Calculated properties

At the r2SCAN level, Cr2Ni5Rh2 (No. 12) shows a C11 of 278 GPa, a C12 of 159 GPa, a C13 of 158 GPa, a C22 of 277 GPa, a C23 of 155 GPa and a C33 of 291 GPa.
At the r²SCAN with HSE06 band edges level, F-site O in L-Mg2NF (remark: further charges may be stable) shows a charge-state transition level (0/1-) referenced to the VBM of 1.04 eV and a charge-state transition level (0/1-) under the CBM of 2.56 eV.
According to MACE-MPA-0 (machine-learned potential), Pt8Li (I4/mmm) (on the lattice of Pt8Cu) has an elastic stiffness coefficient c44 of 89.10 GPa, a polycrystalline Poisson's ratio ν (Hill average) of 0.355, a polycrystalline longitudinal sound velocity of 3.975 km/s, an isotropic aggregate V_S of 1.886 km/s and an elastic Debye temperature θ_D of 254.6 K.
According to r²SCAN+rVV10, KInBrCl (No. 99) has a centre of gravity of the occupied Br 4p states with respect to the top of the valence band of -3.45 eV, an electron occupation of the 3p subshell per chlorine atom of 5.6 and a centre of gravity of the occupied Cl 3p states with respect to the top of the valence band of -3.54 eV.